{"compound": "C10H8CdCl2N2", "space_group": "C2/c, #15", "method": "r2SCAN+rVV10", "electric field gradient (EFG) V_zz at nitrogen nuclei [×10²¹ V/m²]": -7.58, "nitrogen electric field gradient (EFG) asymmetry parameter": 0.16, "N quadrupolar coupling magnitude [MHz]": 3.75, "highest pure quadrupole resonance frequency of nitrogen [MHz]": 2.96, "electric field gradient (EFG) V_zz at cadmium nuclei [×10²¹ V/m²]": 7.84, "cadmium electric field gradient (EFG) asymmetry parameter": 0.42}
{"compound": "HfNb2Mo", "space_group": "P4/mmm", "method": "DFT (r2SCAN)", "electric field gradient (EFG) V_zz at hafnium nuclei [×10²¹ V/m²]": 2.24, "hafnium electric field gradient (EFG) asymmetry parameter": 0.00, "Hf quadrupolar coupling magnitude [MHz]": 183, "highest pure quadrupole resonance frequency of hafnium [MHz]": 39.2, "electric field gradient (EFG) V_zz at niobium nuclei [×10²¹ V/m²]": 1.59, "niobium electric field gradient (EFG) asymmetry parameter": 0.00}
{"compound": "CsAgBi2O4", "space_group": "C2/m, #12", "method": "r2SCAN+rVV10", "electric field gradient (EFG) V_zz at cesium nuclei [×10²¹ V/m²]": -22.1, "cesium electric field gradient (EFG) asymmetry parameter": 0.03, "Cs quadrupolar coupling magnitude [MHz]": 1.83, "highest pure quadrupole resonance frequency of cesium [MHz]": 0.392, "electric field gradient (EFG) V_zz at silver nuclei [×10²¹ V/m²]": -27.2, "silver electric field gradient (EFG) asymmetry parameter": 0.04}
{"compound": "Ba2Sr3Ca4", "space_group": "C2/m, #12", "method": "DFT (r2SCAN)", "electric field gradient (EFG) V_zz at barium nuclei [×10²¹ V/m²]": -2.32, "barium electric field gradient (EFG) asymmetry parameter": 0.03, "Ba quadrupolar coupling magnitude [MHz]": 13.3, "highest pure quadrupole resonance frequency of barium [MHz]": 6.63}
{"compound": "CsPbScCl6", "space_group": "P312", "method": "r2SCAN+rVV10", "electric field gradient (EFG) V_zz at scandium nuclei [×10²¹ V/m²]": -0.29, "scandium electric field gradient (EFG) asymmetry parameter": 0.00, "Sc quadrupolar coupling magnitude [MHz]": 1.55, "highest pure quadrupole resonance frequency of scandium [MHz]": 0.331, "electric field gradient (EFG) V_zz at chlorine nuclei [×10²¹ V/m²]": -5.13, "chlorine electric field gradient (EFG) asymmetry parameter": 0.59}
{"compound": "Ti4NiPd", "space_group": "P4/mmm", "method": "DFT (r2SCAN)", "electric field gradient (EFG) V_zz at nickel nuclei [×10²¹ V/m²]": -2.31, "nickel electric field gradient (EFG) asymmetry parameter": 0.00, "Ni quadrupolar coupling magnitude [MHz]": 9.03, "highest pure quadrupole resonance frequency of nickel [MHz]": 4.52, "electric field gradient (EFG) V_zz at palladium nuclei [×10²¹ V/m²]": -5.38, "palladium electric field gradient (EFG) asymmetry parameter": 0.00}
{"compound": "Mn2AtCl3", "space_group": "P-3m1", "method": "r2SCAN+U+rVV10", "electric field gradient (EFG) V_zz at astatine nuclei [×10²¹ V/m²]": 23.9, "astatine electric field gradient (EFG) asymmetry parameter": 0.00, "electric field gradient (EFG) V_zz at chlorine nuclei [×10²¹ V/m²]": -3.25, "chlorine electric field gradient (EFG) asymmetry parameter": 0.63, "Cl quadrupolar coupling magnitude [MHz]": 6.41, "highest pure quadrupole resonance frequency of chlorine [MHz]": 3.41}
{"compound": "Cs2NaMoBr6", "space_group": "Fm-3m", "method": "r2SCAN+U+rVV10", "electric field gradient (EFG) V_zz at cesium nuclei [×10²¹ V/m²]": 0.00, "electric field gradient (EFG) V_zz at sodium nuclei [×10²¹ V/m²]": 0.00, "electric field gradient (EFG) V_zz at molybdenum nuclei [×10²¹ V/m²]": 0.00, "electric field gradient (EFG) V_zz at bromine nuclei [×10²¹ V/m²]": 24.4, "bromine electric field gradient (EFG) asymmetry parameter": 0.00, "Br quadrupolar coupling magnitude [MHz]": 182}
{"compound": "Hf3Zn2Ga4", "space_group": "C2/m, #12", "method": "DFT (r2SCAN)", "electric field gradient (EFG) V_zz at zinc nuclei [×10²¹ V/m²]": 3.02, "zinc electric field gradient (EFG) asymmetry parameter": 0.11, "Zn quadrupolar coupling magnitude [MHz]": 8.92, "highest pure quadrupole resonance frequency of zinc [MHz]": 2.67}
{"compound": "Ti3TaMn2", "space_group": "P4/mmm, #123", "method": "DFT (r2SCAN)", "electric field gradient (EFG) V_zz at tantalum nuclei [×10²¹ V/m²]": 0.26, "tantalum electric field gradient (EFG) asymmetry parameter": 0.00, "Ta quadrupolar coupling magnitude [MHz]": 20.1, "highest pure quadrupole resonance frequency of tantalum [MHz]": 4.30, "electric field gradient (EFG) V_zz at manganese nuclei [×10²¹ V/m²]": 1.38, "manganese electric field gradient (EFG) asymmetry parameter": 0.00}
{"compound": "tetragonal AgI", "space_group": "P4/nmm, #129", "method": "r2SCAN+rVV10", "electric field gradient (EFG) V_zz at silver nuclei [×10²¹ V/m²]": -2.04, "silver electric field gradient (EFG) asymmetry parameter": 0.00, "electric field gradient (EFG) V_zz at iodine nuclei [×10²¹ V/m²]": 16.6, "iodine electric field gradient (EFG) asymmetry parameter": 0.00, "I quadrupolar coupling magnitude [MHz]": 277, "highest pure quadrupole resonance frequency of iodine [MHz]": 83.0}
{"compound": "Sc2In3", "space_group": "Fdd2, #43", "method": "DFT (r2SCAN)", "electric field gradient (EFG) V_zz at scandium nuclei [×10²¹ V/m²]": -0.67, "scandium electric field gradient (EFG) asymmetry parameter": 0.20, "Sc quadrupolar coupling magnitude [MHz]": 3.59, "highest pure quadrupole resonance frequency of scandium [MHz]": 0.766}